When BiCl3 (P6_3/m) is calculated with r2SCAN, the electron effective mass for density of states calculations is 1.69 m0, the lightest-direction m_e* (r2SCAN) is 0.50 m0, the m*_e along the heaviest axis is 1.15 m0, the energy separation to the next conduction band at the CBM is 0.56 eV, the density of states effective mass of holes m_dh is 7.84 m0 and the minimum eigenvalue of the hole effective-mass tensor is 1.01 m0.
When K2Pd3Te4 (Fmmm) is calculated with r2SCAN+rVV10, the electron effective mass for density of states calculations is 0.70 m0, the smallest principal value of the conduction-band effective mass tensor is 0.31 m0, the m*_e along the heaviest axis is 0.80 m0, the energy separation to the next conduction band at the CBM is 1.25 eV, the density of states effective mass of holes m_dh is 0.97 m0 and the minimum eigenvalue of the hole effective-mass tensor is 0.46 m0.